Simulation summary

- ordered Mg0.25Zn0.75Sb (Pc), temperature: 300: Boltzmann equation in r2SCAN+rVV10 κl,avg (300 K, phonon BTE, r2SCAN) 1.61 W/(m·K), lowest directional κL at room temperature (r2SCAN, phonon BTE) 1.52 W/(m·K), κL anisotropy (max/min) at room temperature from the r²SCAN phonon BTE 1.13, average phonon linewidth-to-frequency ratio at room temperature from the Boltzmann transport equation with r2SCAN 3.75 %, off-diagonal share of the lattice thermal conductivity at room temperature from r2SCAN Boltzmann transport 8.96 %
- BeB2O4 (I-42d), temperature: 300: Boltzmann equation in r2SCAN κl,avg (300 K, phonon BTE, r2SCAN) 143.73 W/(m·K), lowest directional κL at room temperature (r2SCAN, phonon BTE) 142.54 W/(m·K), κL anisotropy (max/min) at room temperature from the r²SCAN phonon BTE 1.01, average phonon linewidth-to-frequency ratio at room temperature from the Boltzmann transport equation with r2SCAN 0.18 %, off-diagonal share of the lattice thermal conductivity at room temperature from r2SCAN Boltzmann transport 0.63 %
- Re2CrCa2O12 (C2/c), temperature: 300: Boltzmann equation in r2SCAN κl,avg (300 K, phonon BTE, r2SCAN) 1.08 W/(m·K), lowest directional κL at room temperature (r2SCAN, phonon BTE) 1.03 W/(m·K), κL anisotropy (max/min) at room temperature from the r²SCAN phonon BTE 1.12, mean phonon Γ/ω (r2SCAN, 300 K) 3.9 %, off-diagonal share of the lattice thermal conductivity at room temperature from r2SCAN Boltzmann transport 34.07 %
- MgAg2SiTe4 (I-42m): Boltzmann equation in r2SCAN κl,avg (300 K, phonon BTE, r2SCAN) 1.20 W/(m·K), lowest directional κL at room temperature (r2SCAN, phonon BTE) 0.95 W/(m·K), κL anisotropy (max/min) at room temperature from the r²SCAN phonon BTE 1.39, average phonon linewidth-to-frequency ratio at room temperature from the Boltzmann transport equation with r2SCAN 3.86 %, off-diagonal share of the lattice thermal conductivity at room temperature from r2SCAN Boltzmann transport 7.48 %
- NbTaSiTe4 (P2_1/c), temperature: 300: Boltzmann equation in r2SCAN+rVV10 (remark: without scattering by electrons) κl,avg (300 K, phonon BTE, r2SCAN) 10.67 W/(m·K), lowest directional κL at room temperature (r2SCAN, phonon BTE) 1.10 W/(m·K)
- AlGeSe3 (R-3), temperature: 300: Boltzmann equation in r2SCAN+D4 κl,avg (300 K, phonon BTE, r2SCAN) 6.37 W/(m·K), lowest directional κL at room temperature (r2SCAN, phonon BTE) 1.53 W/(m·K), lattice thermal conductivity anisotropy κ_max/κ_min at room temperature (dispersion-corrected r2SCAN) 5.7, mean phonon Γ/ω (r2SCAN+vdW, 300 K) 1.9 %, off-diagonal share of the lattice thermal conductivity at room temperature from r2SCAN Boltzmann transport 3.00 %
- SnZrO4 (Cmmm), temperature: 300, grain: 20: Boltzmann equation in r2SCAN κl,avg (300 K, phonon BTE, r2SCAN) 22.35 W/(m·K), lowest directional κL at room temperature (r2SCAN, phonon BTE) 18.20 W/(m·K), κL anisotropy (max/min) at room temperature from the r²SCAN phonon BTE 1.66, average phonon linewidth-to-frequency ratio at room temperature from the Boltzmann transport equation with r2SCAN 1.33 %, off-diagonal share of the lattice thermal conductivity at room temperature from r2SCAN Boltzmann transport 3.95 %, direction-averaged κL (r2SCAN, 300 K, 20 nm grains) 7.7 W/(m·K)